First-principles data

DFT-LDA predicts that AgSeO3 in C2/m has a lowest optical phonon at the zone centre (negative if imaginary) of -41.73 cm⁻¹. r²SCAN predicts that the (10-11) surface plane of KYO2 in R-3m (outermost layer half a layer of K, subsurface O) has an outer atoms move out from slab middle (K) of 0.27 Å. HSE predicts that RbBiCo2Cl8 in R-3 has a sizes of the largest moments within atomic spheres (Co) of 2.56 μB. r²SCAN gives the (001) surface plane of Y3Rh in Pnma (outermost layer Rh, subsurface Y) a tensile surface stress averaged over directions of -0.2 N/m. r²SCAN predicts that Ag2SnBi in P4/mmm has a unscreened plasma energy of free electrons of 7.07 eV, a least unscreened plasma energy over polarisations of 6.46 eV, a lowest plasmon of 11.13 eV, a plasmonic quality −ε1/ε2 at 633 nm of 0.90, a sunlight absorbed by an opaque piece of 24 % and a daylight through a 10 nm film of 23 %. r²SCAN predicts that Ti4NbCo in P4/mmm has a shear modulus of 42.1 GPa, a Young's modulus of 114 GPa, a Poisson ratio of 0.36, a density of 5.92 g/cm³, a hydrostatic bulk modulus of 133 GPa and a universal anisotropy index of 1.4. r2SCAN+rVV10 gives SnSeS in C2/m a bulk modulus of 32 GPa. r2SCAN+U predicts that Ba6Mn5O15 in R32 has an elastic constant (C11) of 168 GPa, an elastic constant (C12) of 75.3 GPa, an elastic constant (C13) of 50.2 GPa, an elastic constant (C33) of 258 GPa, an elastic constant (C44) of 39.0 GPa and an elastic constant (C14) of -1.0 GPa. r2SCAN+D3(BJ) gives Nb3Se2 in I4/mmm a formation energy of -0.7 eV/atom. r2SCAN+U gives Ca2TaVO6 in P2_1/c an electron density of states mass of 2.5 m_e, an effective density of conduction states at 300 K of 1e+20 per cm³, a distance to the next conduction band of its spin of 0.07 eV, a hole mass of 9.9 m_e, a hole density of states mass of 13 m_e and an effective density of valence states at 300 K of 1.1e+21 per cm³. r2SCAN shifted to the HSE06 gap gives Sr2CaOsO6 in P21/c a calculated onset above band gap of 0.00 eV, an onset of direct absorption at 10 per μm of 1.35 eV and an efficiency of an ideal solar cell 0.5 μm thick by direct absorption of 31.2 %. HSE06 + SOC predicts that electrons in the conduction band of CsAlMo2O8 in P-3m1 has a Seebeck coefficient at 900 K (doping 1e+18 per cm³) of -834 μV/K, a Seebeck coefficient at 900 K (doping 1e+19 per cm³) of -636 μV/K, a Seebeck coefficient at 900 K (doping 1e+20 per cm³) of -438 μV/K and a Seebeck coefficient at 900 K (doping 1e+21 per cm³) of -238 μV/K. r²SCAN predicts that Ag4SF4 in C2/m has a wavelength (dip in reflectance) of 580 nm and a reflectance (dip in reflectance) of 15 %. r²SCAN gives Na2NbBr4I2 in I4/mmm a formation energy of -1.2 eV/atom. GGA-PBEsol predicts that the (100) surface plane of MnNi2Cu in I4/mmm (3.6 Å thick) has a surface energy of 2.4 J/m2. r2SCAN+U predicts that Ba4CeMn3O12 in R-3m has a highest phonon frequency of 767 cm-1, a mean phonon frequency of 313 cm-1, a Debye temperature of the mean phonon frequency of 600 K, a widest phonon gap of 14 cm-1, a zero point energy of 58.1 meV/atom and an isochoric specific heat at 298 K of 0.383 J/(g K).